Simulation summary

Within r2SCAN with HSE06 band edges, a magnesium interstitial in magnesium pyrovanadate (#2) (growth conditions most conducive to defect formation) (remark: further charges may be stable) is found to have a defect formation energy E^f for a mid-gap Fermi level of 0.36 eV.
Magnesium substituting for gallium in calcium gallate (#33) (4a site (0.15, 0.24, 0.35), most favorable growth conditions for the defect) was studied in r2SCAN with HSE06 band edges, where its defect formation energy E^f for a mid-gap Fermi level equals 1.38 eV.
Within r2SCAN with HSE06 band edges, antisite lead on the titanium sublattice in tetragonal lead titanium oxide (#99) (growth conditions most conducive to defect formation) (remark: further charges may be stable) is found to have a defect formation energy E^f for a mid-gap Fermi level of 1.14 eV.
Within r2SCAN with HSE06 band edges, a tellurium vacancy in Ag₂La₂O₂TeSe (#99) (growth conditions most conducive to defect formation) is found to have a defect formation energy E^f for a mid-gap Fermi level of 1.67 eV.
Within r2SCAN with HSE06 band edges, an oxygen vacancy in lanthanum oxyorthosilicate (#14) (4e site, x = 0.11, y = 0.13, z = 0.95, in the growth limit that most favours the defect) (remark: further charges may be stable) is found to have a defect formation energy E^f for a mid-gap Fermi level of -0.04 eV.
Antisite sulfur on the cadmium sublattice in ordered Cd₀.₂₅Zn₀.₇₅S (#215) (growth conditions most conducive to defect formation) was studied in r2SCAN with HSE06 band edges, where its defect formation energy E^f for a mid-gap Fermi level equals 2.27 eV.
Within r2SCAN+rVV10 with HSE06 band edges, interstitial hydrogen in TiTlLi₃S₄ (#215) (growth conditions most conducive to defect formation) is found to have a defect formation energy E^f for a mid-gap Fermi level of 1.51 eV.
An oxygen interstitial in AgKO (#139) (growth conditions most conducive to defect formation) was studied in r2SCAN with HSE06 band edges, where its defect formation energy E^f for a mid-gap Fermi level equals 1.68 eV.
Within r2SCAN+rVV10 with HSE06 band edges, a strontium vacancy in Mg₂SrSb₂ (#164) (growth conditions most conducive to defect formation) is found to have a defect formation energy E^f for a mid-gap Fermi level of 0.88 eV.
Within r2SCAN with HSE06 band edges, V on Cu's site in Cu2Al2Se3S (C2) (in the growth that favours it most) is found to have a defect formation energy E^f for a mid-gap Fermi level of 1.59 eV.
Within r2SCAN with HSE06 band edges, an aluminum vacancy in AlAg₂BS₄ (#82) (growth conditions most conducive to defect formation) is found to have a defect formation energy E^f for a mid-gap Fermi level of 1.04 eV.
Within r2SCAN with HSE06 band edges, lithium substituting for calcium in collinsite (Ca₂Mg(PO₄)₂·2H₂O) (growth conditions most conducive to defect formation) (remark: further charges may be stable) is found to have a defect formation energy E^f for a mid-gap Fermi level of -0.50 eV.